Zn$_{2}$Au$_{2}$Ag$_{3}$ in Immm, #71; r²SCAN; C44: 46.8 GPa; C55: 14.4 GPa; C66: 31.8 GPa
SrB$_{2}$O$_{4}$ in P2$_{1}$/c, #14; r²SCAN; C46: -29.3 GPa
FeCr$_{2}$O$_{10}$N in C2/m, #12; r²SCAN+U+rVV10 (remark: elastically unstable); C44: -20.5 GPa; C55: 30.7 GPa; C66: 14.4 GPa; C15: -14.7 GPa; C25: -9.8 GPa; C35: -9.0 GPa
NiO$_{2}$F in C222$_{1}$, #20; r²SCAN+U; C44: 71.9 GPa; C55: 57.7 GPa; C66: 10.9 GPa